Simulation summary

Ba2AlGeP [#11] by r2SCAN+rVV10 => molar heat capacity at constant volume at 50 K 51.5 J/(mol K), molar heat capacity at constant volume at 100 K 85.5 J/(mol K), molar heat capacity at constant volume at 200 K 110.0 J/(mol K), molar heat capacity at constant volume at 298 K 117.0 J/(mol K), molar heat capacity at constant volume at 600 K 122.5 J/(mol K), molar heat capacity at constant volume at 1000 K 124.0 J/(mol K)
Mg2Ge2As3P [#5] by DFT (r2SCAN) => molar heat capacity at constant volume at 50 K 48.8 J/(mol K), molar heat capacity at constant volume at 100 K 105.6 J/(mol K), molar heat capacity at constant volume at 200 K 163.2 J/(mol K), molar heat capacity at constant volume at 298 K 180.8 J/(mol K), molar heat capacity at constant volume at 600 K 194.4 J/(mol K), molar heat capacity at constant volume at 1000 K 197.6 J/(mol K)
C8H24Cl4N2Pb [#36] by r2SCAN+rVV10 => molar heat capacity at constant volume at 50 K 136 J/(mol K), molar heat capacity at constant volume at 100 K 226 J/(mol K), molar heat capacity at constant volume at 200 K 304 J/(mol K), molar heat capacity at constant volume at 298 K 367 J/(mol K), molar heat capacity at constant volume at 600 K 558 J/(mol K), molar heat capacity at constant volume at 1000 K 718 J/(mol K)
YCu3(OH)6Cl3 [#164] by DFT (r2SCAN) => molar heat capacity at constant volume at 50 K 72 J/(mol K), molar heat capacity at constant volume at 100 K 146 J/(mol K), molar heat capacity at constant volume at 200 K 247 J/(mol K), molar heat capacity at constant volume at 298 K 306 J/(mol K), molar heat capacity at constant volume at 600 K 384 J/(mol K), molar heat capacity at constant volume at 1000 K 416 J/(mol K)
olivine-type LiLuSiO4 by DFT (r2SCAN) => molar heat capacity at constant volume at 50 K 18.9 J/(mol K), molar heat capacity at constant volume at 100 K 51.1 J/(mol K), molar heat capacity at constant volume at 200 K 97.3 J/(mol K), molar heat capacity at constant volume at 298 K 123.9 J/(mol K), molar heat capacity at constant volume at 600 K 156.8 J/(mol K), molar heat capacity at constant volume at 1000 K 167.3 J/(mol K)
BaYAgTe2Se [#63] by r2SCAN+rVV10 => molar heat capacity at constant volume at 50 K 78.0 J/(mol K), molar heat capacity at constant volume at 100 K 123.0 J/(mol K), molar heat capacity at constant volume at 200 K 142.2 J/(mol K), molar heat capacity at constant volume at 298 K 146.4 J/(mol K), molar heat capacity at constant volume at 600 K 148.8 J/(mol K), molar heat capacity at constant volume at 1000 K 149.4 J/(mol K)
AgF3 [#62] by DFT (r2SCAN) => molar heat capacity at constant volume at 50 K 21.2 J/(mol K), molar heat capacity at constant volume at 100 K 49.2 J/(mol K), molar heat capacity at constant volume at 200 K 76.4 J/(mol K), molar heat capacity at constant volume at 298 K 87.2 J/(mol K), molar heat capacity at constant volume at 600 K 96.4 J/(mol K), molar heat capacity at constant volume at 1000 K 98.4 J/(mol K)
SmTaO4 [#13] by DFT (r2SCAN) => molar heat capacity at constant volume at 50 K 19.2 J/(mol K), molar heat capacity at constant volume at 100 K 49.8 J/(mol K), molar heat capacity at constant volume at 200 K 91.8 J/(mol K), molar heat capacity at constant volume at 298 K 114.0 J/(mol K), molar heat capacity at constant volume at 600 K 138.6 J/(mol K), molar heat capacity at constant volume at 1000 K 145.2 J/(mol K)
MgAs4 [P41212] by DFT (r2SCAN) => molar heat capacity at constant volume at 50 K 35.0 J/(mol K), molar heat capacity at constant volume at 100 K 75.5 J/(mol K), molar heat capacity at constant volume at 200 K 107.5 J/(mol K), molar heat capacity at constant volume at 298 K 116.5 J/(mol K), molar heat capacity at constant volume at 600 K 122.5 J/(mol K), molar heat capacity at constant volume at 1000 K 124.0 J/(mol K)
ScGe3 [#63] by DFT (r2SCAN) => molar heat capacity at constant volume at 50 K 27.6 J/(mol K), molar heat capacity at constant volume at 100 K 64.8 J/(mol K), molar heat capacity at constant volume at 200 K 88.4 J/(mol K), molar heat capacity at constant volume at 298 K 94.4 J/(mol K), molar heat capacity at constant volume at 600 K 98.4 J/(mol K), molar heat capacity at constant volume at 1000 K 99.2 J/(mol K)
La2ZnO4 [#62] by DFT (r2SCAN) => molar heat capacity at constant volume at 50 K 32.9 J/(mol K), molar heat capacity at constant volume at 100 K 77.0 J/(mol K), molar heat capacity at constant volume at 200 K 126.0 J/(mol K), molar heat capacity at constant volume at 298 K 147.7 J/(mol K), molar heat capacity at constant volume at 600 K 166.6 J/(mol K), molar heat capacity at constant volume at 1000 K 171.5 J/(mol K)
Mg2Mn2Ta2O9 [#165] by r2SCAN+U => molar heat capacity at constant volume at 50 K 36 J/(mol K), molar heat capacity at constant volume at 100 K 110 J/(mol K), molar heat capacity at constant volume at 200 K 226 J/(mol K), molar heat capacity at constant volume at 298 K 286 J/(mol K), molar heat capacity at constant volume at 600 K 346 J/(mol K), molar heat capacity at constant volume at 1000 K 364 J/(mol K)
MgMnF4 [#14] by r2SCAN+U => molar heat capacity at constant volume at 50 K 18.6 J/(mol K), molar heat capacity at constant volume at 100 K 56.4 J/(mol K), molar heat capacity at constant volume at 200 K 105.6 J/(mol K), molar heat capacity at constant volume at 298 K 126.0 J/(mol K), molar heat capacity at constant volume at 600 K 142.8 J/(mol K), molar heat capacity at constant volume at 1000 K 147.0 J/(mol K)
Ca2MnInO5 [P21] by r2SCAN+U => molar heat capacity at constant volume at 50 K 26.1 J/(mol K), molar heat capacity at constant volume at 100 K 75.6 J/(mol K), molar heat capacity at constant volume at 200 K 148.5 J/(mol K), molar heat capacity at constant volume at 298 K 181.8 J/(mol K), molar heat capacity at constant volume at 600 K 212.4 J/(mol K), molar heat capacity at constant volume at 1000 K 219.6 J/(mol K)
MgCdSe2 [#122] by r2SCAN+rVV10 => molar heat capacity at constant volume at 50 K 36.4 J/(mol K), molar heat capacity at constant volume at 100 K 65.2 J/(mol K), molar heat capacity at constant volume at 200 K 87.6 J/(mol K), molar heat capacity at constant volume at 298 K 93.6 J/(mol K), molar heat capacity at constant volume at 600 K 98.4 J/(mol K), molar heat capacity at constant volume at 1000 K 99.2 J/(mol K)
kotoite-type Ni3(BO3)2 by r2SCAN+U => molar heat capacity at constant volume at 50 K 14 J/(mol K), molar heat capacity at constant volume at 100 K 60 J/(mol K), molar heat capacity at constant volume at 200 K 135 J/(mol K), molar heat capacity at constant volume at 298 K 178 J/(mol K), molar heat capacity at constant volume at 600 K 235 J/(mol K), molar heat capacity at constant volume at 1000 K 258 J/(mol K)